tetragonal WPt12Al3 in P4/mmm
functional: r2SCAN meta-GGA
nearest neighbours (Pt–Al): 2.66 Å
nearest neighbours (Pt–Pt): 2.75 Å
nearest neighbours (W–Pt): 2.75 Å

monoclinic CdSnSiO5 in C2/c, neutral cadmium vacancy defect (Vac_Cd), supercell size: 48 atoms, reference: pure elements
functional: r2SCAN+rVV10
defect formation energy: 6.35 eV

10H-SiC in P3m1, T = 300 K
functional: r2SCAN meta-GGA
frequency below which heat is carried (50%): 167 cm-1
frequency below which heat is carried (90%): 360 cm-1

rhombohedral Ta3P6TeO24 in R3
functional: r2SCAN meta-GGA
mean Bader charge (Ta): 3.05 e
mean Bader charge (P): 3.91 e
mean Bader charge (Te): 2.69 e
mean Bader charge (O): -1.47 e

orthorhombic Sr3Zn8 in Immm
functional: r2SCAN meta-GGA
energy of formation: -0.24 eV per atom

monoclinic Ba2Ga2Ge2P in C2/m
functional: r2SCAN meta-GGA
colour CIELAB (L*): 75
colour CIELAB (a*): 1
colour CIELAB (b*): 2
colour CIELAB (C*): 2

rhombohedral Al2PSb in R3m, P = 2 GPa
functional: MS-B86bl
calculated band gap: 0.72 eV

orthorhombic Pt2MnIn in Pmmn
functional: r2SCAN meta-GGA
states at the Fermi level per eV per atom of its element (Pt 5d): 0.16
states at the Fermi level per eV per atom of its element (Mn 3d): 0.18
states at the Fermi level per eV per atom of its element (In 5s): 0.057
states at the Fermi level per eV per atom of its element (In 5p): 0.25

GaBNAs in Amm2
functional: rev-vdW-DF2
lowest optical phonon at the zone centre (negative if imaginary): 152.7 cm⁻¹

PtGeS4 in P2/m
functional: r2SCAN+rVV10
exfoliation energy: 19.4 meV/Å²
exfoliation energy: 67 meV/atom
exfoliation energy from a better stacking: 19.7 meV/Å²

monoclinic Bi2Se2IBr in Pm, uniaxial strain ε = +1.6% along [001]
functional: HSE06+D3
lowest optical phonon at the zone centre (negative if imaginary): 38.29 cm⁻¹

CaCu(CO3)2 in P-1
functional: r2SCAN+U
energy above hull: 4 meV/atom
density: 3.44 g/cm³

monoclinic YZr5N4 in C2/m
functional: r2SCAN meta-GGA
resistivity times mean free path along worst axis: 39.7 ×10⁻¹⁶ Ω m²

monoclinic TiSnS3 in P2_1/m
functional: r2SCAN+rVV10
elastic constant (C44): 7.0 GPa
elastic constant (C55): 17.2 GPa
elastic constant (C66): 37.0 GPa
elastic constant (C15): 4.7 GPa
elastic constant (C25): -2.9 GPa
elastic constant (C35): 0.9 GPa

rhombohedral MgPb3S3Se in R3m, biaxially strained by +3% in the (0001) plane
functional: BLYP
calculated band gap: 0.88 eV

Zr3Sn in Cmcm
functional: PET-OMat-S (machine-learned potential)
lowest optical phonon at the zone centre (negative if imaginary): 71.54 cm⁻¹